Calculated properties

Compound	Symmetry	Case	Functional	Remark	Result	experiment
Zr2Ni2Zn	Immm	-	r²SCAN	-	energy width ΔE of the hyperbolic window 0.00 eV; avg. Im ε<sub>inter</sub> for λ from 800 to 2500 nm 41	-
ordered La<sub>2</sub>BiSe<sub>0.5</sub>S<sub>0.5</sub>	Imma, orthorhombic	-	r2SCAN+rVV10	-	reflectivity (450 nm) 36 %; reflectivity (550 nm) 32 %; reflectivity (633 nm) 28 %; reflectivity (650 nm) 28 %	-
ScMgInGa	Pmmm, orthorhombic	-	r²SCAN	-	scandium electric field gradient (V<sub>zz</sub>) -0.54 ×10²¹ V/m²; quadrupole asymmetry parameter for scandium 0.37; Sc NQCC (absolute value) 2.85 MHz; highest Sc NQR frequency 0.602 MHz; magnesium electric field gradient (V<sub>zz</sub>) 0.65 ×10²¹ V/m²; quadrupole asymmetry parameter for magnesium 0.58	-
Li2HgGeTe2S2	C2	-	PET-OMAD-S+D3(BJ) (machine-learned potential)	-	Hill shear modulus 12.03 GPa; Hill-averaged Young's modulus 32.43 GPa; ν<sub>VRH</sub> 0.348; v<sub>L</sub> (polycrystal) 3.146 km s⁻¹; isotropic aggregate V<sub>S</sub> 1.519 km s⁻¹; Debye temperature from elastic constants 175.8 K	-
Hf<sub>5</sub>Cd	P4/mmm, tetragonal	-	r²SCAN	-	lowest Γ-point phonon frequency excluding acoustic modes (imaginary reported as negative) 54.43 cm^-1	-
Ba	Im-3m	-	revPBE+D3	-	elastic stiffness c33 11.9 GPa; elastic stiffness c44 10.8 GPa; elastic stiffness c66 10.8 GPa	C44 = 10 GPa (bcc)
FeNi2Ga3	P4/mmm	-	r²SCAN	-	reflectivity (450 nm) 48 %; reflectivity (550 nm) 50 %; reflectivity (633 nm) 52 %; reflectivity (650 nm) 53 %	-
LiMn(HPO<sub>4</sub>)<sub>2</sub>	P2<sub>1</sub>2<sub>1</sub>2, orthorhombic	-	HSE06	-	maximum absolute local magnetic moment on Mn (atomic-sphere integration) 3.35 μB	-
Ge2Te3	P-31m	(10-13) surface	r²SCAN	-	work function φ 4.90 eV	-
V<sub>5</sub>Mo<sub>3</sub>	P4/mmm, tetragonal	lattice fixed to that of Ta<sub>5</sub>Mo<sub>3</sub>	HSE06	-	D(E) averaged from about 0.2 eV below to about 0.2 eV above E<sub>F</sub> 1.168 states/eV per atom	-
CaSi<sub>3</sub>Ge	Fmm2, orthorhombic	-	PBEsol	-	formation energy per atom -0.12 eV atom⁻¹	-
MgMn<sub>2</sub>O<sub>8</sub>	P-3m1, trigonal	-	rVV10	-	lowest Γ-point phonon frequency excluding acoustic modes (imaginary reported as negative) -43.70 cm^-1	-
(001) Cs<sub>3</sub>NpO<sub>2</sub>Cl<sub>4</sub> surface	C2/c, monoclinic	outermost layer half a plane of Cs, subsurface CsOCl, from the bulk band edges	r2SCAN+rVV10	-	surface EA 2.00 eV	-
GaAl5P6	P-4m2	at 2 GPa	GLLB-SC	-	calculated direct gap E<sub>g</sub>,dir 2.668 eV	-
Pt3SeTe5	P31m	-	r²SCAN	-	a 6.926 Å; c 5.480 Å	-
silicon(IV) sulfide	P4<sub>2</sub>/nmc, tetragonal	bands: hse06, direction: fastest, kelvin: 300, field: 20, length: 50	ensemble Monte Carlo (on r2SCAN's valleys corrected by HSE06)	-	transient electron drift velocity averaged over the initial 50 nm at 20 kV/cm 0.44 10⁷ cm/s; electron drift mobility in the field direction from Monte Carlo simulation 280 cm² V⁻¹ s⁻¹	-
Zn2PN3	Cmc21	holes	r2SCAN + SOC	-	S (900 K, doping 1e+18 cm⁻³) 776 μV/K; S (900 K, doping 1e+19 cm⁻³) 577 μV/K; S (900 K, doping 1e+20 cm⁻³) 382 μV/K; S (900 K, doping 1e+21 cm⁻³) 201 μV/K	-
YSbO<sub>4</sub>	P2<sub>1</sub>/c, monoclinic	-	r²SCAN	without LO-TO splitting	highest phonon wavenumber at q = 0 (without LO–TO splitting) 781 cm^-1	-
AgScTe2	R3m	-	r2SCAN+rVV10	-	calculated smallest direct gap 1.20 eV; calculated E<sub>g</sub>^SOC 0.20 eV	-
tetragonal spinel CuRh<sub>2</sub>O<sub>4</sub>	-	-	r²SCAN	-	Cu 3d PDOS at E<sub>F</sub> (states/eV/Cu atom) 0.49; Rh 4d PDOS at E<sub>F</sub> (states/eV/Rh atom) 0.57; O 2p PDOS at E<sub>F</sub> (states/eV/O atom) 0.16	-
La<sub>3</sub>RuN<sub>5</sub>	Pnma, orthorhombic	-	r2SCAN+rVV10	-	maximum magnetic moment on an individual atom 0.59 μB; magnetic polarization J 0.00 T; magnetic energy difference ΔE = E<sub>other</sub> − E<sub>FM</sub> (lowest-energy other order) -54.5 meV per magnetic atom	-
Zr<sub>2</sub>V<sub>4</sub>Zn<sub>3</sub>N<sub>3</sub>	C2/c, monoclinic	-	r²SCAN	-	plasma frequency ω<sub>p</sub> 2.02 eV; RMS Fermi velocity 2.07 ×10⁵ m/s; ρ·λ 26.8 ×10⁻¹⁶ Ω m²; smallest principal plasma frequency 1.83 eV; ħω_p (max) 2.16 eV; ρλ product along the best axis 23.4 ×10⁻¹⁶ Ω m²	-
Ba2ZnInN	P21/m	-	r2SCAN+rVV10	-	mean Ba Bader volume 29.6 Å3; mean Zn Bader volume 23.0 Å3; mean In Bader volume 44.2 Å3; mean N Bader volume 18.4 Å3	-
Hg2SiTe4	I-4	-	r2SCAN+rVV10	-	average second-order on-site IFC of Hg atoms 59 N/m; average second-order on-site IFC of Si atoms 176 N/m; average second-order on-site IFC of Te atoms 104 N/m	-